{"formula": "ZrTi2Se3H3I3", "sg": "Cm", "xc": "PET-OMAD-S+D3(BJ) (machine-learned potential)", "shear modulus (VRH average) [GPa]": 37.27, "E_VRH [GPa]": 91.07, "highest Γ-point phonon frequency of the simulation cell [cm-1]": 1132, "mixing energy relative to ZrSeHI and TiSeHI in the R3m structure [meV/atom]": 9.352, "Poisson's ratio (Hill)": 0.222}
{"formula": "hexagonal Ti2Zn", "sg": "P63/mmc", "xc": "MACE-MPA-0 (machine-learned potential)", "shear modulus (VRH average) [GPa]": 57.91, "E_VRH [GPa]": 148.0, "C11 [GPa]": 197.9, "C12 [GPa]": 83.91, "C13 [GPa]": 60.36, "C33 [GPa]": 194.3}
{"formula": "WRuAl2", "sg": "Amm2", "xc": "PET-OMat-S (machine-learned potential)", "shear modulus (VRH average) [GPa]": 30.82, "E_VRH [GPa]": 87.44, "Poisson's ratio (Hill)": 0.419, "longitudinal wave velocity of the polycrystalline aggregate [km s⁻¹]": 4.815, "S-wave velocity of the polycrystalline material [km s⁻¹]": 1.801, "Debye temperature Θ_D from the average sound velocity [K]": 247.8}
{"formula": "Sc6Sb5Te", "sg": "C2/m", "xc": "PET-MAD-S 1.6 (machine-learned potential)", "shear modulus (VRH average) [GPa]": 35.99, "E_VRH [GPa]": 90.80, "Poisson's ratio (Hill)": 0.262, "longitudinal wave velocity of the polycrystalline aggregate [km s⁻¹]": 4.532, "S-wave velocity of the polycrystalline material [km s⁻¹]": 2.575, "Debye temperature Θ_D from the average sound velocity [K]": 289.0}
{"formula": "monoclinic Na2CdSiSe2Te2", "sg": "C2", "xc": "SevenNet-0+D3(BJ) (machine-learned potential)", "shear modulus (VRH average) [GPa]": 6.48, "E_VRH [GPa]": 17.84, "Poisson's ratio (Hill)": 0.377, "longitudinal wave velocity of the polycrystalline aggregate [km s⁻¹]": 2.668, "S-wave velocity of the polycrystalline material [km s⁻¹]": 1.185, "Debye temperature Θ_D from the average sound velocity [K]": 132.8}
{"formula": "monoclinic Ca2MoO5", "sg": "C2", "xc": "PET-OMAD-S (machine-learned potential)", "shear modulus (VRH average) [GPa]": 29.73, "E_VRH [GPa]": 79.22, "Poisson's ratio (Hill)": 0.332, "longitudinal wave velocity of the polycrystalline aggregate [km s⁻¹]": 5.740, "S-wave velocity of the polycrystalline material [km s⁻¹]": 2.876, "Debye temperature Θ_D from the average sound velocity [K]": 391.3}
{"formula": "monoclinic InAlGaBP4", "sg": "Pm", "xc": "r²SCAN", "shear modulus (VRH average) [GPa]": 52.65, "E_VRH [GPa]": 131.7, "mixing energy relative to InAl2BP4 and InGa2BP4 in the Amm2 structure [meV/atom]": 0.303, "Poisson's ratio (Hill)": 0.251, "empirically predicted hardness H_V [GPa]": 7.949, "longitudinal wave velocity of the polycrystalline aggregate [km s⁻¹]": 6.532}
{"formula": "PtCoGeSi", "sg": "P4mm", "xc": "MACE-MPA-0 (machine-learned potential)", "shear modulus (VRH average) [GPa]": 54.62, "E_VRH [GPa]": 148.3, "C11 [GPa]": 199.0, "C12 [GPa]": 157.6, "C13 [GPa]": 138.2, "C33 [GPa]": 324.9}
{"formula": "MgHf3ZrN5", "sg": "Cm", "xc": "MACE-MPA-0 (machine-learned potential)", "shear modulus (VRH average) [GPa]": 135.1, "E_VRH [GPa]": 339.3, "highest Γ-point phonon frequency of the simulation cell [cm-1]": 463.2, "mixing energy relative to MgHf4N5 and MgZr4N5 in the I4/m structure [meV/atom]": -0.495, "Poisson's ratio (Hill)": 0.256, "longitudinal wave velocity of the polycrystalline aggregate [km s⁻¹]": 6.287}
{"formula": "rhombohedral Y2CS", "sg": "R3m", "xc": "PET-OMat-S+D3(BJ) (machine-learned potential)", "shear modulus (VRH average) [GPa]": 65.05, "E_VRH [GPa]": 162.3, "C11 [GPa]": 198.0, "C12 [GPa]": 60.49, "C13 [GPa]": 51.37, "C33 [GPa]": 242.9}
{"formula": "rhombohedral ScTi2AsO6", "sg": "R3", "xc": "SevenNet-l3i5 (machine-learned potential)", "shear modulus (VRH average) [GPa]": 37.75, "E_VRH [GPa]": 100.2, "C11 [GPa]": 175.4, "C12 [GPa]": 97.88, "C13 [GPa]": 60.31, "C33 [GPa]": 117.2}
{"formula": "orthorhombic LaPt4Zn", "sg": "Cmmm", "xc": "MACE-MPA-0 (machine-learned potential)", "shear modulus (VRH average) [GPa]": 49.89, "E_VRH [GPa]": 134.8, "Poisson's ratio (Hill)": 0.351, "longitudinal wave velocity of the polycrystalline aggregate [km s⁻¹]": 3.857, "S-wave velocity of the polycrystalline material [km s⁻¹]": 1.849, "Debye temperature Θ_D from the average sound velocity [K]": 233.3}
{"formula": "cubic Mg2NiAu", "sg": "Fm-3m", "xc": "PET-OMat-S (machine-learned potential)", "shear modulus (VRH average) [GPa]": 24.98, "E_VRH [GPa]": 68.36, "C11 [GPa]": 93.64, "C12 [GPa]": 82.67, "C44 [GPa]": 59.55, "Poisson's ratio (Hill)": 0.368}
{"formula": "tetragonal Ge5Si3", "sg": "P-4m2", "xc": "MACE-MPA-0 (machine-learned potential)", "shear modulus (VRH average) [GPa]": 44.96, "E_VRH [GPa]": 113.3, "C11 [GPa]": 147.9, "C12 [GPa]": 31.18, "C13 [GPa]": 57.47, "C33 [GPa]": 120.0}
{"formula": "tetragonal TiRu2Ge", "sg": "P4/mmm", "xc": "GAM", "shear modulus (VRH average) [GPa]": 143.4, "E_VRH [GPa]": 353.8, "C11 [GPa]": 393.1, "C12 [GPa]": 135.7, "C13 [GPa]": 134.4, "C33 [GPa]": 394.2}
{"formula": "orthorhombic Mn2B2Ge", "sg": "Cmmm", "xc": "PET-OMat-S (machine-learned potential)", "shear modulus (VRH average) [GPa]": 57.56, "E_VRH [GPa]": 157.1, "Poisson's ratio (Hill)": 0.365, "longitudinal wave velocity of the polycrystalline aggregate [km s⁻¹]": 6.162, "S-wave velocity of the polycrystalline material [km s⁻¹]": 2.841, "Debye temperature Θ_D from the average sound velocity [K]": 449.8}